First-principles data

compound & symmetry & functional & result \\
\hline
Sc4Sb3 & I-43d & r2SCAN meta-GGA & saturation magnetization 0.21 T; spin polarisation at the Fermi level 32 % \\
BaCuNpSe3 & P21/m & r2SCAN+rVV10 & saturation magnetization 0.29 T \\
K3Na3VBr8 & R-3m & r2SCAN+U+rVV10 & saturation magnetization 0.076 T \\
BiCu2O3 & P21/c & r2SCAN meta-GGA & saturation magnetization 0.14 T; spin polarisation at the Fermi level -94 % \\